formula, space group, theory, result
MnNiZnGa, F-43m, DFT-r2SCAN, cell volume (Z = 4) 207.0 Å³; volume per atom 12.94 Å³
C14 TaCo₂, P6₃/mmc, EAM (force field), unit-cell volume (12 atoms) 156.2 Å³
NiSO4, Cmcm, r2SCAN+rVV10, unit cell volume 250.8 Å³; number of atoms in the cell 24; volume per atom 10.45 Å³
MnP-type PdSi, Pnma, DFT-PBEsol, unit-cell volume (Z = 4) 116.2 Å³
triclinic NiTe₇O₁₅, P1, HSE06+D3, conventional cell volume (Z = 1) 346.4 Å³
orthorhombic sodium thioantimonate, Cmc2₁, DFT-PBE, unit-cell volume 770.9 Å³; number of formula units Z 4
orthorhombic YCuS₂, P2₁2₁2₁, DFT-r2SCAN, volume of the unit cell (Z = 4) 320.3 Å³
monoclinic NbTaAl₆, C2/m, PET-OMAD-S (machine-learned potential), unit cell volume 249.9 Å³; number of formula units Z 2